DFT results

[r2SCAN+rVV10] orthorhombic LuMnSi (Pnma): unit cell volume = 213.1 Å³, number of atoms in the cell = 12, volume per atom = 17.76 Å³
[PBEsol+D3(BJ)] hexagonal Cs2S (caesium sulphide) (P63/mmc): unit cell volume (6 atoms) = 202.2 Å³
[r2SCAN meta-GGA] tetragonal V2CrGa (P42/mmc): unit cell volume = 111.2 Å³, number of formula units Z = 2, volume per atom = 13.90 Å³
[PET-MAD-S 1.6 (machine-learned potential)] tetragonal AuGaTe2 (I-42d): cell volume V = 480.7 Å³, number of atoms in the cell = 16
[r2SCAN meta-GGA] triclinic Ag2PAsO6 (P-1): volume of the conventional unit cell (20 atoms) = 240.9 Å³
[vdW-DF-C09] GeScSbSe4 (R3m): cell volume V (hexagonal axes, 21 atoms) = 510.7 Å³
[MACE-MPA-0 (machine-learned potential)] Sr3Sc2Ag2O5Se2 (I4/mmm): cell volume V = 487.2 Å³, number of atoms in the cell = 28
[r2SCAN meta-GGA] orthorhombic Sr3PtAu2 (Cmmm): cell volume V (Z = 4) = 636.0 Å³
[GGA-PBE] rhombohedral MgHf2Ta4Rh4 (R-3m): unit-cell volume (hexagonal axes, Z = 3) = 563.0 Å³
[r2SCAN meta-GGA] cubic PtPd6Ag (Fm-3m): unit cell volume (Z = 4) = 485.6 Å³
[DFT-LDA] orthorhombic WRe3O12 (Pmm2): volume of the conventional unit cell = 188.1 Å³, number of atoms in the cell = 16, volume per atom = 11.76 Å³
[MS-B86bl] rhombohedral K2MgGeCl6 (R-3): unit cell volume (hexagonal axes) = 829.5 Å³, number of atoms in the cell = 30
[DFT-LDA] rhombohedral PbZrN2 (R-3m): volume of the conventional unit cell (hexagonal axes, Z = 3) = 172.1 Å³
[PET-OMAD-S (machine-learned potential)] trigonal PbZnSnS3 (P3m1): cell volume V (Z = 1) = 128.0 Å³
[r2SCAN meta-GGA] BaSnS2 (P21/c): unit cell volume (Z = 4) = 474.6 Å³
[rMS-RPBEl] rhombohedral NiPt2Te6 (R-3): unit cell volume (hexagonal axes) = 645.8 Å³, number of formula units Z = 3
[PET-OMat-S+D3(BJ) (machine-learned potential)] ilmenite magnesium metastannate: cell volume V (hexagonal axes, 30 atoms) = 344.0 Å³
[DFT-LDA] cubic IrInBi (F-43m): cell volume (12 atoms) = 267.1 Å³
[HSE06 hybrid DFT] HfSnO3 (R-3): unit cell volume (hexagonal axes, Z = 6) = 584.7 Å³
[WC] RuCo (Pm-3m): cell volume V (Z = 1) = 24.29 Å³, volume per atom = 12.15 Å³
[SevenNet-l3i5 (machine-learned potential)] MnFeNi6 (P4/mmm): cell volume (8 atoms) = 88.61 Å³
[MACE-MPA-0 (machine-learned potential)] rhombohedral InPS2 (R-3m): volume of the unit cell (hexagonal axes, Z = 3) = 279.7 Å³
[r2SCAN+rVV10] rhombohedral NaBa6Nb(BO3)6 (R-3): unit cell volume (hexagonal axes, Z = 3) = 1333 Å³
[r2SCAN meta-GGA] rhombohedral Ba2LaRuO6 (R-3) (remark: not the ground state): volume of the unit cell (hexagonal axes, Z = 3) = 470.6 Å³, volume per atom = 15.69 Å³
[r2SCAN meta-GGA] monoclinic PdNi3GeSi3 (Pm): unit cell volume = 104.0 Å³, number of formula units Z = 1, volume per atom = 13.00 Å³
[GGA-PBEsol] monoclinic Sc4BBr3Cl2 (C2/m): unit-cell volume (Z = 2) = 435.1 Å³
[PET-OMAD-S (machine-learned potential)] orthorhombic ScHfZr2 (Pnma): unit cell volume (16 atoms) = 357.6 Å³
[GGA-PBE] tetragonal TiTaCN (P4/mmm): cell volume (Z = 1) = 41.76 Å³
[r2SCAN meta-GGA] monoclinic In3Ga3Al4P6Bi4 (Cm): unit cell volume = 1051 Å³, number of formula units Z = 2
[r2SCAN meta-GGA] hexagonal Tb2Co7B3 (P6/mmm): volume of the conventional unit cell (24 atoms) = 276.2 Å³, volume per atom = 11.51 Å³
[r2SCAN+rVV10] tetragonal AgF2 (silver difluoride) (I4/mcm): conventional cell volume (24 atoms) = 324.2 Å³
[r2SCAN meta-GGA] rhombohedral Cu4SnP10 (R3m): cell volume V (hexagonal axes, 45 atoms) = 814.5 Å³